Simulation summary

HSE06 predicts that PtTe2Se2 [C2/m, No. 12] has a calculated electronic band gap Eg with SOC included of 0.00 eV.
r2SCAN predicts that TiTaGaC [P-6m2, No. 187] has a calculated electronic band gap Eg with SOC included of 0.00 eV.
HSE06 predicts that ordered In0.875Ga0.125P [F-43m, No. 216] has a calculated electronic band gap Eg with SOC included of 1.38 eV.
r2SCAN+U+rVV10 gives Tl3InCr2Cl9 [P-3m1, No. 164] a calculated electronic band gap Eg with SOC included of 0.00 eV.
r2SCAN predicts that PtAu14Zn [Amm2, No. 38] has a calculated electronic band gap Eg with SOC included of 0.00 eV.
HSE06 gives GaBi [Cmcm, No. 63] a calculated electronic band gap Eg with SOC included of 0.00 eV.
HSE06 predicts that Pt3As2 [Ibam, No. 72] has a calculated electronic band gap Eg with SOC included of 0.00 eV.
r2SCAN+rVV10 gives Ba3In4Bi4 [Immm] a calculated electronic band gap Eg with SOC included of 0.00 eV.
r2SCAN+rVV10 predicts that LaPd4Bi4 [I4/m, No. 87] has a calculated electronic band gap Eg with SOC included of 0.00 eV.
r2SCAN gives IrPd2Zn5 [I4/mmm, No. 139] a calculated electronic band gap Eg with SOC included of 0.00 eV.
r2SCAN predicts that Sc4MgC2Sb [P-6m2, No. 187] has a calculated electronic band gap Eg with SOC included of 0.00 eV.
HSE06 gives a substitutionally disordered alloy of Cu2CdSi0.625Ge0.375S4 [Pmn2_1, No. 31] a calculated electronic band gap Eg with SOC included of 2.04 eV and a calculated bandgap bowing coefficient b of 0.18 eV.
r2SCAN+rVV10 predicts that Sc2PTe2 [R-3m, No. 166] has a calculated electronic band gap Eg with SOC included of 0.00 eV.
r2SCAN gives Y3Pt12Zn [P4/mmm, No. 123] a calculated electronic band gap Eg with SOC included of 0.00 eV.
r2SCAN predicts that Zr6PdSb2 [P-62m, No. 189] has a calculated electronic band gap Eg with SOC included of 0.00 eV.
r2SCAN predicts that Y3Zr7Ir4 [C2/m] has a calculated electronic band gap Eg with SOC included of 0.00 eV.
HSE06 gives a substitutionally disordered alloy of Ba0.619Pb0.381TiO3 [P4mm, No. 99] a calculated electronic band gap Eg with SOC included of 3.48 eV.
derived from HSE06 and from r2SCAN's bands fitted to HSE06's (with spin-orbit coupling) gives ZnGa2GeO6 [R3, No. 146] (temperature: 300, bands: hse06, carriers: electrons, doping: 19) a calculated electronic band gap Eg with SOC included of 4.12 eV.
r2SCAN+U predicts that CuCr2PuO8 [Cmmm] has a calculated electronic band gap Eg with SOC included of 0.00 eV.
HSE06 gives a random alloy of Hf0.111Zr0.889Se2 [P-3m1] a calculated electronic band gap Eg with SOC included of 0.83 eV, a smallest vertical energy gap at the Brillouin-zone points calculated of 1.84 eV and a calculated bandgap bowing coefficient b of 0.08 eV.
r2SCAN gives LaNiHf2N4 [Cmcm, No. 63] a calculated electronic band gap Eg with SOC included of 0.00 eV.
r2SCAN predicts that Hf4Ni3Pt [Pmm2] has a calculated electronic band gap Eg with SOC included of 0.00 eV.
HSE06 predicts that a random alloy of Ca0.492Mg0.508O [Fm-3m] has a calculated electronic band gap Eg with SOC included of 5.82 eV and a calculated bandgap bowing coefficient b of 2.39 eV.
r2SCAN predicts that Sc6Cu2Sn [Immm, No. 71] has a calculated electronic band gap Eg with SOC included of 0.00 eV.